DFT results

r²SCAN predicts that Cr5N6 (#193) has a volume of the conventional unit cell of 191.8 Å³ and a number of formula units Z of 2.
GGA-PBE gives DyMn2CoGe2 (#191) a unit cell volume of 284.0 Å³ and a number of atoms in the cell of 18.